With r2SCAN+SOC, we obtain for electrons in NdSeF in P4/nmm a maximum PF/τ at 300 K of 3.2 ×10¹⁰ W/(m K² s), a maximum PF/τ at 600 K of 8.9 ×10¹⁰ W/(m K² s) and a maximum PF/τ at 900 K of 16 ×10¹⁰ W/(m K² s). With HSE06+SOC, we obtain for electrons in InAlTe2 in I4/mcm a maximum PF/τ at 300 K of 3.6 ×10¹⁰ W/(m K² s), a maximum PF/τ at 600 K of 12 ×10¹⁰ W/(m K² s) and a maximum PF/τ at 900 K of 22 ×10¹⁰ W/(m K² s). Calculations on electrons in SrCaYBiO6 in P-1 with HSE06+SOC yield a maximum PF/τ at 300 K of 9.1 ×10¹⁰ W/(m K² s), a maximum PF/τ at 600 K of 28 ×10¹⁰ W/(m K² s) and a maximum PF/τ at 900 K of 46 ×10¹⁰ W/(m K² s). Calculations on p-type transport in orthorhombic Be4Si2O9H2 in Cmc21, No. 36 with r2SCAN+SOC yield a maximum PF/τ at 300 K of 13 ×10¹⁰ W/(m K² s), a maximum PF/τ at 600 K of 17 ×10¹⁰ W/(m K² s) and a maximum PF/τ at 900 K of 18 ×10¹⁰ W/(m K² s). Calculations on p-type transport in monoclinic ScYGe2O7 in C2, No. 5 with r2SCAN+SOC yield a maximum PF/τ at 300 K of 10 ×10¹⁰ W/(m K² s), a maximum PF/τ at 600 K of 18 ×10¹⁰ W/(m K² s) and a maximum PF/τ at 900 K of 20 ×10¹⁰ W/(m K² s). Calculations on electrons as charge carriers in tetragonal AlGaMgTe4 in I-4, No. 82 with r2SCAN+SOC yield a maximum PF/τ at 300 K of 4.5 ×10¹⁰ W/(m K² s), a maximum PF/τ at 600 K of 14 ×10¹⁰ W/(m K² s) and a maximum PF/τ at 900 K of 22 ×10¹⁰ W/(m K² s). With r2SCAN+SOC, we obtain for electrons as charge carriers in tetragonal LiBO2 (lithium metaborate) in I-42d, No. 122 a maximum PF/τ at 300 K of 3.1 ×10¹⁰ W/(m K² s), a maximum PF/τ at 600 K of 8.7 ×10¹⁰ W/(m K² s) and a maximum PF/τ at 900 K of 16 ×10¹⁰ W/(m K² s). Calculations on electrons in LaTeF in P63/mmc with HSE06+SOC yield a maximum power factor divided by relaxation time at 900 K with a Seebeck coefficient magnitude of at least 100 μV/K of 12 ×10¹⁰ W/(m K² s). With HSE06+SOC, we obtain for electrons as charge carriers in cubic ordered Ga0.75Al0.25Sb in P-43m, No. 215 a maximum power factor divided by relaxation time at 300 K with a Seebeck coefficient magnitude of at least 100 μV/K of 6.7 ×10¹⁰ W/(m K² s), a maximum power factor divided by relaxation time at 600 K with a Seebeck coefficient magnitude of at least 100 μV/K of 26 ×10¹⁰ W/(m K² s) and a maximum power factor divided by relaxation time at 900 K with a Seebeck coefficient magnitude of at least 100 μV/K of 84 ×10¹⁰ W/(m K² s). With r2SCAN+SOC, we obtain for electrons as charge carriers in monoclinic PtP2O7 (platinum pyrophosphate) in P21/c, No. 14 a maximum PF/τ at 300 K of 11 ×10¹⁰ W/(m K² s), a maximum PF/τ at 600 K of 28 ×10¹⁰ W/(m K² s) and a maximum PF/τ at 900 K of 41 ×10¹⁰ W/(m K² s). With HSE06+SOC, we obtain for holes in MoSeS in P-6m2 a maximum PF/τ at 300 K of 7.6 ×10¹⁰ W/(m K² s), a maximum PF/τ at 600 K of 18 ×10¹⁰ W/(m K² s) and a maximum PF/τ at 900 K of 30 ×10¹⁰ W/(m K² s). Calculations on p-type transport in monoclinic AsSe2 in C2/m, No. 12 with r2SCAN+SOC (remark: The undoped crystal's own electrons and holes change the coefficient by 10 μV/K or more up to 10¹⁹ per cm³ at 900 K, and the second set's often at heavier doping and lower temperature too. Those values hang on the gap, and on giving electrons and holes the same relaxation time. r2SCAN usually makes a gap too narrow. HSE06 gives these bands a gap of 1.06 eV) yield a maximum power factor divided by relaxation time at 600 K with a Seebeck coefficient magnitude of at least 100 μV/K of 26 ×10¹⁰ W/(m K² s). Calculations on p-type transport in orthorhombic AlTaO4 (aluminum tantalate) in Pnc2, No. 30 with r2SCAN+SOC yield a maximum PF/τ at 300 K of 10 ×10¹⁰ W/(m K² s), a maximum PF/τ at 600 K of 24 ×10¹⁰ W/(m K² s) and a maximum PF/τ at 900 K of 36 ×10¹⁰ W/(m K² s). Calculations on holes in LiHoO2 in P21/c with HSE06 yield a maximum PF/τ at 300 K of 51 ×10¹⁰ W/(m K² s), a maximum PF/τ at 600 K of 66 ×10¹⁰ W/(m K² s) and a maximum PF/τ at 900 K of 67 ×10¹⁰ W/(m K² s). With HSE06+SOC, we obtain for electrons in La3SiN4F in Pnma a maximum PF/τ at 300 K of 4.7 ×10¹⁰ W/(m K² s), a maximum PF/τ at 600 K of 13 ×10¹⁰ W/(m K² s) and a maximum PF/τ at 900 K of 21 ×10¹⁰ W/(m K² s). Calculations on p-type transport in orthorhombic MgSr2AsP in Cmc21, No. 36 with r2SCAN+SOC yield a maximum PF/τ at 600 K of 14 ×10¹⁰ W/(m K² s) and a maximum PF/τ at 900 K of 25 ×10¹⁰ W/(m K² s). Calculations on p-type transport in orthorhombic Cs2Te3 in Cmc21, No. 36 with HSE06+SOC yield a maximum PF/τ at 300 K of 15 ×10¹⁰ W/(m K² s), a maximum PF/τ at 600 K of 18 ×10¹⁰ W/(m K² s) and a maximum PF/τ at 900 K of 18 ×10¹⁰ W/(m K² s). Calculations on p-type transport in tetragonal ordered ZnTe0.2Se0.8 in I-4m2, No. 119 with HSE06+SOC yield a maximum power factor divided by relaxation time at 300 K with a Seebeck coefficient magnitude of at least 100 μV/K of 3.8 ×10¹⁰ W/(m K² s). Calculations on p-type transport in orthorhombic Sn2Mg6Si in Immm, No. 71 with HSE06+SOC yield a maximum PF/τ at 300 K of 9.8 ×10¹⁰ W/(m K² s), a maximum PF/τ at 600 K of 32 ×10¹⁰ W/(m K² s) and a maximum PF/τ at 900 K of 59 ×10¹⁰ W/(m K² s). With r2SCAN+SOC, we obtain for holes in BaSrMgP2 in Cmc21 a maximum PF/τ at 300 K of 8.9 ×10¹⁰ W/(m K² s), a maximum PF/τ at 600 K of 22 ×10¹⁰ W/(m K² s) and a maximum PF/τ at 900 K of 33 ×10¹⁰ W/(m K² s). Calculations on holes in C14H10CdN6S2 in P-1 with r2SCAN+SOC yield a maximum PF/τ at 300 K of 7.6 ×10¹⁰ W/(m K² s), a maximum PF/τ at 600 K of 11 ×10¹⁰ W/(m K² s) and a maximum PF/τ at 900 K of 13 ×10¹⁰ W/(m K² s). Calculations on electrons as charge carriers in hexagonal BiB3F12 in P63/m, No. 176 with r2SCAN+SOC (remark: The electrons are so heavy that they may hop rather than move in bands, which the calculation assumes) yield a maximum PF/τ at 300 K of 8.6 ×10¹⁰ W/(m K² s), a maximum PF/τ at 600 K of 7.1 ×10¹⁰ W/(m K² s) and a maximum PF/τ at 900 K of 5.4 ×10¹⁰ W/(m K² s). Calculations on holes in In8As7P in F-43m with r2SCAN+SOC (remark: The undoped crystal's own electrons and holes change the coefficient by 10 μV/K or more up to 10¹⁸ per cm³ at 300 K, up to 10¹⁹ at 600 K and up to 10¹⁹ at 900 K, and the second set's often at heavier doping and lower temperature too. Those values, of which some even have their sign reversed, hang on the gap, and on giving electrons and holes the same relaxation time. r2SCAN usually makes a gap too narrow. HSE06 gives these bands a gap of 0.47 eV) yield a maximum PF/τ at 300 K of 8.2 ×10¹⁰ W/(m K² s), a maximum PF/τ at 600 K of 27 ×10¹⁰ W/(m K² s) and a maximum PF/τ at 900 K of 48 ×10¹⁰ W/(m K² s). With r2SCAN+SOC, we obtain for p-type transport in rhombohedral CaTiB2O6 in R-3, No. 148 a maximum PF/τ at 300 K of 22 ×10¹⁰ W/(m K² s), a maximum PF/τ at 600 K of 33 ×10¹⁰ W/(m K² s) and a maximum PF/τ at 900 K of 33 ×10¹⁰ W/(m K² s).